First-principles data

According to DFT-r2SCAN, rhombohedral InNaS2 [R-3m] has a unit cell volume (hexagonal axes) of 251.9 Å³, a number of atoms in the cell of 12 and a volume per atom of 20.99 Å³.